First-principles data

1. Al2C2Ti3(0001) surface in R-3m, slab: large: DFT-r2SCAN adsorption energy E_ads of H at the r2SCAN level 0.04 eV